DFT results

germanium; DFT-LDA; unit-cell volume (8 atoms) 174.8 Å³; volume per atom 21.85 Å³
Cd2Sn2AsSb3 in C2; r2SCAN+rVV10; unit-cell volume 523.1 Å³; number of formula units Z 2; volume per atom 32.70 Å³
MgHg₃S₂Te₂ in Pm, no. 6; r²SCAN; unit-cell volume (8 atoms) 239.1 Å³
Mg₂NF in P3̄m1, no. 164; PET-MAD-S 1.6 (machine-learned potential); unit-cell volume 46.36 Å³; number of formula units Z 1
Mo-W-Al compound Mo₅WAl₈ in Amm2, no. 38; r²SCAN; unit-cell volume 425.7 Å³; number of formula units Z 2; volume per atom 15.21 Å³
HfSiC₂ in P6₃mc, no. 186; PET-OMAD-S (machine-learned potential); unit-cell volume 104.4 Å³; number of atoms in the cell 8
BaCu₂GeS₄ in P3₁21, no. 152; AM05; unit-cell volume (Z = 3) 508.1 Å³; volume per atom 21.17 Å³
BTO in P6₃/mmc, no. 194; HSE; unit-cell volume 146.9 Å³; number of formula units Z 2
Zr6Cu7Zn16 in Fm-3m; r²SCAN; unit-cell volume 1727 Å³; number of atoms in the cell 116
lanthanum yttrium vanadium oxide LaYV₂O₈ in I4̄, no. 82; SevenNet-0 (machine-learned potential); unit-cell volume 312.1 Å³; number of formula units Z 2; volume per atom 13.01 Å³
nickel bismuth telluride Ni₃Bi₂Te₂ in C2/m, no. 12; PET-OMat-S (machine-learned potential); unit-cell volume (14 atoms) 295.9 Å³
calcium iron hydride in Fm3̄m, no. 225; r²SCAN; unit-cell volume 340.2 Å³; number of formula units Z 4; volume per atom 9.450 Å³
rorisite (CaFCl) in P4/nmm; PET-MAD-S 1.6 (machine-learned potential); unit-cell volume 103.0 Å³; number of atoms in the cell 6; volume per atom 17.17 Å³
LaPd3S4 in Pm-3n; r²SCAN; unit-cell volume 309.9 Å³; number of atoms in the cell 16; volume per atom 19.37 Å³
In₂BN₂Sb in P3m1, no. 156; rev-vdW-DF2; unit-cell volume 208.2 Å³; number of formula units Z 2; volume per atom 17.35 Å³
GeCSe₄ in Cc, no. 9; MACE-MPA-0 (machine-learned potential); unit-cell volume 687.3 Å³; number of formula units Z 4; volume per atom 28.64 Å³